Calculated properties

1. Cd5S2Se2Te (I-4m2): DFT-r2SCAN density ρ 5.300 g/cm3, average distance from each atom to its closest neighbor 2.627 Å, lattice constant a 4.346 Å, c lattice constant 30.25 Å, Cd-site bond length averaged over the 4 nearest neighbours 2.650 Å